Sn4C3Ge [P-4m2, #115] by PET-OMAD-S (machine-learned potential) => cell volume (8 atoms) 148.4 Å³, volume per atom 18.55 Å³
CaCo2B2 [I4/mmm, #139] by r2SCAN meta-GGA => cell volume (10 atoms) 123.7 Å³
Cs2Cd3Te4 [Ibam, #72] by r²SCAN+rVV10 => cell volume 1365 Å³, number of atoms in the cell 36
La6SiP4 [Cmcm, #63] by r²SCAN+rVV10 => cell volume (Z = 4) 1280 Å³
Ta2NbRu3GeSi2 [Amm2, #38] by N12 => cell volume (18 atoms) 265.8 Å³
NaBO2 [I-42d] by r2SCAN meta-GGA => cell volume (16 atoms) 134.9 Å³
Sr2TiSnO6 [I4/m, #87] by revPBE => cell volume 267.2 Å³, number of formula units Z 2
Au2CuPbTe4 [Fmm2] by HSE06 hybrid DFT => cell volume 993.7 Å³, number of atoms in the cell 32